First-principles data

Formula	Space group	Functional	Result
SrCuMnS3	P21/m	r²SCAN	Cu magnetic moment -0.09 Bohr magnetons; Mn magnetic moment 3.96 Bohr magnetons
CsZn2CrBr8	R-3, No. 148	r²SCAN+U+rVV10	Cr magnetic moment 2.92 Bohr magnetons
GdFe4P12	Im-3, No. 204	r²SCAN	Gd magnetic moment 7.01 Bohr magnetons; Fe magnetic moment -0.17 Bohr magnetons
CaAgCl4	I41md, No. 109	r²SCAN+rVV10	Ag magnetic moment 0.40 Bohr magnetons
C14H14F2N2NiO10S2	P-1	r²SCAN+rVV10	Ni magnetic moment 1.67 Bohr magnetons
NaLa2RhO6	P21/c, No. 14	r²SCAN	Rh magnetic moment 0.93 Bohr magnetons
PuTe3	Cmcm, No. 63	r²SCAN+rVV10	Pu magnetic moment 4.93 Bohr magnetons
Cu3ZnMn4O12	Im-3, No. 204	r²SCAN+U	Cu magnetic moment -0.66 Bohr magnetons; Mn magnetic moment 2.56 Bohr magnetons; O magnetic moment -0.06 Bohr magnetons
CsRb(O2)Cl	Cm, No. 8	r²SCAN+rVV10	O magnetic moment 0.32 Bohr magnetons
Y4BBr6	C2/c, No. 15	r²SCAN+rVV10	B magnetic moment -0.03 Bohr magnetons
KCuRhBr6	C2, No. 5	r²SCAN+rVV10	Cu magnetic moment 0.52 Bohr magnetons; Rh magnetic moment 0.03 Bohr magnetons
Tl2PbUSe4	P2/m, No. 10	r²SCAN+rVV10	U magnetic moment 2.01 Bohr magnetons
HgNpSnBr6	P312, No. 149	r²SCAN+rVV10	Hg magnetic moment -0.04 Bohr magnetons; Np magnetic moment 3.04 Bohr magnetons; Br magnetic moment -0.03 Bohr magnetons
NiTi2Te4	C2/m, No. 12	r²SCAN	Ni magnetic moment -0.69 Bohr magnetons; Ti magnetic moment 0.45 Bohr magnetons
D03 Fe3Ga	-	r²SCAN	Ga magnetic moment -0.09 Bohr magnetons
CrPt6Sn	P4/mmm	r²SCAN	Cr magnetic moment 3.17 Bohr magnetons
LiPtTeO6	P-31c, No. 163	r²SCAN	Pt magnetic moment 0.24 Bohr magnetons; O magnetic moment 0.11 Bohr magnetons
LaVNiP2	I-4m2, No. 119	r²SCAN	La magnetic moment 0.17 Bohr magnetons; V magnetic moment 1.41 Bohr magnetons; Ni magnetic moment -0.04 Bohr magnetons; P magnetic moment -0.05 Bohr magnetons
CeVO3	P21/c, No. 14	r²SCAN+U	Ce magnetic moment 0.95 Bohr magnetons
Mg3Zr3N	Fd-3m, No. 227	r²SCAN	Zr magnetic moment 0.11 Bohr magnetons
Pd12PtAg3	P4/mmm, No. 123	r²SCAN	Pt magnetic moment 0.49 Bohr magnetons
CeLuCu2O2Te2	P4mm, No. 99	r²SCAN	Ce magnetic moment 0.90 Bohr magnetons
ScMg4	I4/m, No. 87	r²SCAN	Sc magnetic moment 0.20 Bohr magnetons
Y12Co6Sb	Im-3, No. 204	r²SCAN	Y magnetic moment -0.12 Bohr magnetons; Co magnetic moment 0.96 Bohr magnetons
C22H19CuN3O5S	P1, No. 1	r²SCAN+rVV10	Cu magnetic moment 0.64 Bohr magnetons
YbOSe	P4/nmm, No. 129	r²SCAN	Yb magnetic moment 0.66 Bohr magnetons
La2Mn3RhP4	P-4m2, No. 115	r²SCAN	Rh magnetic moment 0.13 Bohr magnetons
CsYbP2O7	P21/c	r²SCAN	Yb magnetic moment 0.95 Bohr magnetons
Ni2V8O15	C2/c, No. 15	r²SCAN+U	Ni magnetic moment -1.63 Bohr magnetons
K2VCl6	Immm, No. 71	r²SCAN+U+rVV10	V magnetic moment 0.96 Bohr magnetons
MnTeSe	P3m1	r²SCAN+rVV10	Mn magnetic moment 3.50 Bohr magnetons; Te magnetic moment -0.25 Bohr magnetons; Se magnetic moment -0.14 Bohr magnetons
NaBa3RuIrO9	P63mc	r²SCAN	Ru magnetic moment 1.31 Bohr magnetons; Ir magnetic moment -1.01 Bohr magnetons